DFT results

crystal	symmetry	theory	remark	magnetic moment [μB per formula unit]
Cs2NaInCl6	Fm-3m	r2SCAN+rVV10	-	0.00
MoPt2S4Te2	C2/m, #12	GGA-PBEsol	doubtful: it relaxed to a cell whose proportions differ from the given one's by over 8%; another spin order may be lower	1.20
manganese zinc germanide (MnZnGe)	I4/mmm, #139	GGA-PBEsol	other calculations of this phase find no net moment	2.15
lithium barium oxide (Li2BaO2)	C2/m, #12	r²SCAN	-	0.00
MnIr3	Pm-3m	r²SCAN	other calculations of this phase find no net moment	2.37
scandium tin sulfide (Sc4SnS2)	Cmcm, #63	r2SCAN+rVV10	-	0.00
cobalt boride (Co3B)	Pnma, #62	r²SCAN	-	4.25
CaBeSe2	I-42d	r²SCAN	-	0.00
C18H24CuN2O16S2	P-1, #2	r2SCAN+rVV10	-	1.00
thorium antimonide (ThSb)	Fm-3m, #225	r2SCAN+rVV10	-	0.00
silver lead bromide (Ag2PbBr4)	Cmmm, #65	r²SCAN	-	0.00
Fe4ZnGa3	R-3m	BEEF-vdW	another spin order may be lower	4.18
ZrVSbO7	P21/c, #14	r2SCAN+rVV10	-	0.00
Fe3Co2NiGe3	Amm2	GGA-PBEsol	another spin order may be lower	8.08
calcium iridium silicide (CaIrSi3)	I4mm, #107	r²SCAN	-	0.00
Mn2Co3Pt3	P-4m2	GGA-PBE	doubtful; another spin order may be lower	11.81
LiRh31	Pm-3m	r²SCAN	-	0.00
Pt-Co-Ni compound PtCoNi6	Pmm2, #25	revTPSS	another spin order may be lower	6.22
LiSiBO4	I-4	r2SCAN+rVV10	-	0.00
MgB12H12	R3	r²SCAN	-	0.00
iron tin fluoride (FeSnF6)	C2/m, #12	r2SCAN+U	-	0.00
copper zinc tungsten oxide (CuZnW2O8)	P1, #1	r2SCAN+U	-	0.00
double perovskite Ba2NiWO6	-	optB86b-vdW	in its own antiferromagnetic order	0.00
Ce-Pd-In compound Ce4Pd10In21	C2/m, #12	r²SCAN	-	2.14
Co-Pd-Ni compound CoPdNi	C2/m, #12	r2SCAN+rVV10	-	3.05
Mn-Ir-Al compound MnIrAl2	I4/mmm, #139	r²SCAN	-	0.00
cadmium beryllium telluride (Cd3BeTe4)	P63mc, #186	r2SCAN+rVV10	-	0.00
BaSbO3	Fm-3m, #225	r²SCAN	-	0.00
VSn4	I-42m	r²SCAN	-	0.00
manganese niobium oxide (Mn4Nb2O9)	P-3c1, #165	PBE0	in its own antiferromagnetic order	0.00
lanthanum ruthenium indium boride (LaRu2In2B)	P4/mmm, #123	r²SCAN	-	0.00
Li-Ga compound LiGa2	P63/mmc, #194	r²SCAN	-	0.00